Simulation summary

* GeSi₇ (space group Pm, No. 6): GFN1-xTB (tight binding) unit cell volume (8 atoms) 178.4 Å³
* VIrSi (space group F4̄3m, No. 216): PBEsol unit-cell volume 184.4 Å³, number of formula units Z 4
* Sc₂CBr₂ (space group R3̄m, No. 166): r2SCAN+rVV10 unit cell volume (hexagonal axes) 298.1 Å³, number of atoms in the cell 15
* VWAl (space group P3m1): r2SCAN unit cell volume 44.06 Å³, number of atoms in the cell 3
* barium oxide (BaO) (space group P6₃/mmc, No. 194): HISS cell volume V (Z = 2) 98.10 Å³
* La4Zn4Al3In (space group Pm): CHGNet 0.3.0 (machine-learned potential) unit cell volume 287.6 Å³, number of formula units Z 1, volume per atom 23.96 Å³
* Mo₃Ir₂Cu₃ (space group R32, No. 155): HSE06 volume of the unit cell (hexagonal axes) 333.9 Å³, number of formula units Z 3
* Hf7NbN8 (space group C2/m): PBEsol cell volume 360.6 Å³, number of atoms in the cell 32
* Ba₂Sn₃O₈ (space group C2/m, No. 12): N12 conventional cell volume (26 atoms) 416.6 Å³
* HfMo8 (space group I4/mmm): HISS volume of the unit cell (Z = 2) 285.3 Å³
* Ta₂Ni₂H₃ (space group P4̄m2, No. 115): r2SCAN unit-cell volume (Z = 1) 64.12 Å³
* Mo₂SSe₃ (space group P2/m, No. 10): MACE-MPA-0+D3(BJ) (machine-learned potential) volume of the conventional unit cell 235.5 Å³, number of formula units Z 2, volume per atom 19.63 Å³